First-principles data

According to SevenNet-0 (machine-learned potential), Al3 In2 N8 Y3 (Cm, no. 8) has a unit-cell volume of 476.3 Å³ and a number of formula units Z of 2.
According to CHGNet 0.3.0 (machine-learned potential), Bi1 O8 V2 Y1 (I4̄m2, no. 119) has a unit-cell volume of 344.5 Å³, a number of formula units Z of 2 and a volume per atom of 14.35 Å³.
At the DFT (LDA) level, Al3 Ga2 In1 N6 (Cm, no. 8) shows a unit cell volume of 271.6 Å³ and a number of formula units Z of 2.
At the vdW-DF3-opt2 level, Cd2 S3 Zn1 (Cm, no. 8) shows a volume of the unit cell (12 atoms) of 279.8 Å³.
At the PET-OMAD-S (machine-learned potential) level, Mg2 S7 Zn5 (R3m, no. 160) shows a conventional cell volume (hexagonal axes, 42 atoms) of 845.1 Å³.
According to PET-OMat-S (machine-learned potential), Ga5 Ir1 Zr1 (P4/mmm, no. 123) has a unit-cell volume of 122.7 Å³ and a number of formula units Z of 1.
At the PBE0 level, Hf3 Li1 Lu1 O16 Si4 (P1, no. 1) shows a volume of the conventional unit cell (25 atoms) of 268.8 Å³ and a volume per atom of 10.75 Å³.
According to DFT-PBEsol, WMoC2 (P-6m2) has a conventional cell volume (4 atoms) of 40.89 Å³.